Calculated properties

[r²SCAN] KLi2SrAs2 (P-3m1), no spin: shear modulus = 17.2 GPa, modulus of elasticity = 42.5 GPa
[r²SCAN] AgLuSi (P-62m, No. 189): shear modulus = 65 GPa, modulus of elasticity = 162 GPa
[r²SCAN] Sc2ZnIn (Fm-3m): shear modulus = 38 GPa, modulus of elasticity = 98 GPa
[r²SCAN] ThBe2N2 (P-3m1, No. 164): shear modulus = 175 GPa, modulus of elasticity = 402 GPa
[r²SCAN] MgSn2F6 (P21/c): shear modulus = 7.8 GPa, modulus of elasticity = 18.7 GPa
[r²SCAN] SnZn2Ir4Mn (P4/mmm, No. 123): shear modulus = 93 GPa, modulus of elasticity = 245 GPa
[r²SCAN] PdZrP (P63/mmc, No. 194): shear modulus = 52 GPa, modulus of elasticity = 141 GPa
[GGA-PBE] sodium orthothioborate (Cc, No. 9): shear modulus = 8.4 GPa, modulus of elasticity = 21 GPa